First-principles data

Compound & Symmetry & Case & Functional & Remark & Result \\
\hline
Rb$_2$PuBr$_4$F$_2$ & P$\bar{1}$ & - & r²SCAN+U & - & magnitude of m$_s$(Pu) with SOC 3.33 Bohr magnetons; total spin magnetization with SOC 3.87 μB per formula unit \\
(0001)-oriented MgNi$_6$Ga$_8$ surface & R$\bar{3}$ & 9.6 Å thick film & r²SCAN+rVV10 & - & work function φ 4.7 eV \\
BaYZn$_2$ & P4/mmm & - & r2SCAN & - & smallest zinc–zinc separation d$_{min}$ 2.93 Å; closest Y–Zn contact distance 3.04 Å; closest Ba–Zn contact distance 3.58 Å \\
Ba$_3$ZnPtO$_6$ & R$\bar{3}$c & - & r2SCAN & - & calculated energy band gap 3.0 eV \\
Zn3Hg3Se5Te & P3m1 & - & MACE-MPA-0 (machine-learned potential) & - & second-order elastic constant C$_{44}$ 13.78 GPa; VRH Poisson's ratio 0.341; v$_L$ (polycrystal) 3.165 km/s; transverse elastic wave velocity in the polycrystal 1.557 km/s; Debye temperature Θ$_D$ from the average sound velocity 171.0 K \\
In$_2$Ga$_2$Al$_3$As$_7$ & Cm & Sb$_{\mathrm{As}}$ defect (site 3 of 4), on 1 of 14 sublattice sites & WC & doubtful: it includes the strain energy of another functional's geometry & substitutional energy 0.7 eV \\
KAg$_2$GaF$_6$ & P2$_1$/c & - & r2SCAN & - & average atomic basin volume of potassium from Bader analysis 18.2 Å^3; average atomic basin volume of silver from Bader analysis 20.0 Å^3; average atomic basin volume of gallium from Bader analysis 6.5 Å^3; average atomic basin volume of fluorine from Bader analysis 13.6 Å^3 \\
Zr$_3$TiC$_2$Sb$_2$ & P3m1 & - & r2SCAN & - & EFG V$_{zz}$ (Ti) 0.69 ×10²¹ V/m²; asymmetry parameter of the electric field gradient at Ti 0.00; abs(C$_Q$) for Ti 4.11 MHz; highest nuclear quadrupole resonance frequency of titanium 0.881 MHz \\
La$_2$NiAgZn & P2$_1$/m & - & r2SCAN & - & ħω_p (intraband, unscreened) 2.85 eV; smallest principal value of unscreened ħω_p 2.25 eV; lowest volume plasmon energy E$_p$ 11.54 eV; plasmonic quality factor −ε$_1$/ε$_2$ at 633 nm 0.30; opaque-surface solar absorptance α$_{sol}$ 39 %; visible transmittance T$_{vis}$ at a film thickness of 10 nm 27 % \\
quadruple perovskite HoCu3Fe4O12 & - & - & r²SCAN+U & - & asymmetry parameter of the electric field gradient at Fe 0.00; EFG V$_{zz}$ (O) 8.29 ×10²¹ V/m²; asymmetry parameter of the electric field gradient at O 0.94; abs(C$_Q$) for O 5.13 MHz; highest nuclear quadrupole resonance frequency of oxygen 1.37 MHz \\
dipotassium cyanurate (K$_2$C$_3$O$_3$N$_3$H) & Cmcm & - & r2SCAN & - & heat of formation -1.0 eV atom⁻¹ \\
Li4P2S6 & P-3m1 & - & r²SCAN shifted to the HSE06 gap & - & absorption threshold for vertical transitions at α = 1 μm⁻¹ 4.27 eV; calculated onset energy in excess of the band gap E$_g$ 0.54 eV; absorption threshold for vertical transitions at α = 10 μm⁻¹ 4.55 eV; optical absorption coefficient for vertical transitions at a wavelength of 589 nm 0.00 per μm; ideal PCE at 0.5 μm absorber thickness (direct transitions only) 0.0 % \\